First-principles data

Hf4NZr4 (P-3m1) was studied in PET-OMAD, where its isochore slope dP/dT at 300 K computed with a machine-learned force field equals 2.26 MPa/K.

Within PET-OMAD, Ca2AuSb (Fm-3m) is found to have an isochore slope dP/dT at 300 K computed with a machine-learned force field of 3.45 MPa/K.

InSrTl (P63mc) was studied in PET-OMAD, where its isochore slope dP/dT at 300 K computed with a machine-learned force field equals 2.45 MPa/K.

Within PET-OMat, Ho2InLi (Fm-3m) is found to have an isochore slope dP/dT at 300 K computed with a machine-learned force field of 1.74 MPa/K.

Within PET-OMAD, NbIrGe (F-43m) is found to have an isochore slope dP/dT at 300 K computed with a machine-learned force field of 4.08 MPa/K.

MgYb3 (Pm-3m) was studied in PET-OMat, where its isochore slope dP/dT at 300 K computed with a machine-learned force field equals 1.71 MPa/K.

ordered Hf0.5Ti0.5C (R-3m) was studied in PET-OMAD, where its isochore slope dP/dT at 300 K computed with a machine-learned force field equals 4.60 MPa/K.

P4ReW4 (I4/m) was studied in PET-OMAD, where its isochore slope dP/dT at 300 K computed with a machine-learned force field equals 4.23 MPa/K.

Within PET-OMAD, Br6Cs2LiSc (Fm-3m) is found to have an isochore slope dP/dT at 300 K computed with a machine-learned force field of 2.48 MPa/K.

LaRu2Ge2 (I4/mmm) was studied in PET-OMat, where its isochore slope dP/dT at 300 K computed with a machine-learned force field equals 3.26 MPa/K.

Within PET-OMAD, LiNO3 (R-3c) is found to have an isochore slope dP/dT at 300 K computed with a machine-learned force field of 4.38 MPa/K.

Within PET-OMAD, Sb4Ta5 (I4/m) is found to have an isochore slope dP/dT at 300 K computed with a machine-learned force field of 3.11 MPa/K.

NiSi6Tc5Y3 (F222) was studied in PET-OMAD, where its isochore slope dP/dT at 300 K computed with a machine-learned force field equals 3.52 MPa/K.

Within PET-OMAD, CoGaAl2O6 (R3) is found to have an isochore slope dP/dT at 300 K computed with a machine-learned force field of 4.24 MPa/K.

Within PET-OMAD, N2ZnZr (P63/mmc) is found to have an isochore slope dP/dT at 300 K computed with a machine-learned force field of 1.62 MPa/K.

Within PET-MAD, B6La (Pm-3m) is found to have an isochore slope dP/dT at 300 K computed with a machine-learned force field of 3.43 MPa/K.